We ran r2SCAN+rVV10 shifted to the HSE06 gap on monoclinic Tl$_{3}$LaNp$_{2}$Te$_{6}$ (space group C2/m, monoclinic) and found that its refractive index at long wavelengths is 2.98, its electronic permittivity is 8.86, its refractive index at 589 nm is 3.72, its birefringence at long wavelengths is 0.145, its birefringence at 589 nm is 0.748 and its onset of direct absorption at 1 per μm is 1.99 eV.